DFT results

HoS(100)/triclinic HfZrO₄(101) [baddeleyite (-101)] interface by r2SCAN+rVV10 (remark: this method failed a lab check: work of separation) => ideal work of separation (W_sep) 1.06 J m⁻²
orthorhombic titanium aluminum silicide Ti₂AlSi₃ in Amm2, #38 by r2SCAN => volume-normalized absorption cross section of a small nanosphere in water (400–700 nm) 10 μm²/μm³, volume-normalized absorption cross section of a small nanosphere in water (700–1350 nm) 4.6 μm²/μm³
triclinic C₁₀H₁₇ON in P1, #1 by r2SCAN+rVV10 => Bader partial charge averaged over C sites 0.17 e, Bader partial charge averaged over H sites 0.05 e, Bader partial charge averaged over O sites -1.17 e, Bader partial charge averaged over N sites -1.35 e
rhombohedral TmHI₂ in R3m, #160 by r2SCAN+rVV10 => effective mass of electrons 0.73 m₀